Simulation summary

With r2SCAN+rVV10, we obtain for C8H24Cl2N2O in C2/c an elastic constant (C46) of 2.9 GPa.

Calculations on C$_{28}$H$_{18}$N$_{4}$O$_{8}$Zn$_{2}$ in P-1, #2 with r2SCAN+rVV10 yield an elastic constant (C45) of 0.1 GPa, an elastic constant (C46) of 3.9 GPa and an elastic constant (C56) of 6.6 GPa.